1. BaSb$_2$ [I4$_1$/amd, #141]: PBEsol cell volume V 379.8 Å³, number of formula units Z 4
2. Fe$_3$Sn [Pm-3m, #221]: LDA conventional cell volume (4 atoms) 51.36 Å³
3. Ir$_6$GeSi$_2$ [P-62m, #189]: MACE-MPA-0 (machine-learned potential) cell volume (Z = 1) 129.2 Å³
4. ZrIr2Zn [Fm-3m]: PET-OMAD-S (machine-learned potential) unit cell volume 245.7 Å³, number of formula units Z 4, volume per atom 15.36 Å³
5. LiNaAl$_2$Se$_4$ [Fmm2, #42]: HSE06 unit cell volume (32 atoms) 793.6 Å³, volume per atom 24.80 Å³
6. Mg2ScAl [I4/mmm]: PBEsol volume of the unit cell 327.8 Å³, number of formula units Z 4
7. rock salt scandium monobismuthide: revTPSS cell volume 213.1 Å³, number of atoms in the cell 8, volume per atom 26.64 Å³
8. MnIn$_4$ [Im-3m, #229]: r2SCAN unit-cell volume 242.4 Å³, number of atoms in the cell 10, volume per atom 24.24 Å³
9. monoclinic indium(II) selenide: optB86b-vdW volume of the conventional unit cell 211.5 Å³, number of atoms in the cell 8, volume per atom 26.43 Å³
10. TaVC$_2$ [R-3m, #166]: PBEsol unit-cell volume (hexagonal axes, 12 atoms) 119.4 Å³, volume per atom 9.947 Å³
11. Tl$_2$CaMgBr$_6$ [R-3, #148]: r2SCAN+rVV10 cell volume V (hexagonal axes, 30 atoms) 932.4 Å³
12. CeGdSc2O6 [P21/m]: r2SCAN+U unit cell volume 256.8 Å³, number of atoms in the cell 20
13. K$_3$YAs$_2$O$_6$ [P-3m1, #164]: r2SCAN volume of the unit cell (Z = 1) 207.6 Å³
14. Y2NiOs3Si4 [P-4m2]: r2SCAN unit cell volume (Z = 1) 162.5 Å³
15. In$_4$TeSe$_2$S [P3m1, #156]: PBE+D3(BJ) unit-cell volume 241.2 Å³, number of formula units Z 1
16. Na$_2$GeWSe$_6$ [R3, #146]: PET-OMat-S (machine-learned potential) conventional cell volume (hexagonal axes, 30 atoms) 804.1 Å³
17. AgPbSeF [P4/nmm]: r2SCAN unit-cell volume (8 atoms) 162.3 Å³
18. TaSb$_2$ (tantalum diantimonide) [P4/nmm, #129]: PBEsol unit-cell volume (6 atoms) 133.5 Å³
19. TiTaWCo$_9$ [P4mm, #99]: SevenNet-0 (machine-learned potential) unit cell volume (Z = 1) 141.5 Å³
20. Li$_2$SrPH [Cmcm, #63]: r2SCAN conventional cell volume 324.6 Å³, number of atoms in the cell 20
21. SrH4P2O6 [P-1]: HSE06+D3 unit cell volume (26 atoms) 292.5 Å³
22. Ta$_7$Co$_6$ μ phase: r2SCAN volume of the conventional unit cell (hexagonal axes) 551.9 Å³, number of formula units Z 3, volume per atom 14.15 Å³
23. AcAgOTe [P4/nmm, #129]: HSE06 unit-cell volume (Z = 2) 189.7 Å³
24. BaMg$_2$Ge$_2$ [Fmmm, #69]: PBEsol cell volume V (Z = 4) 484.0 Å³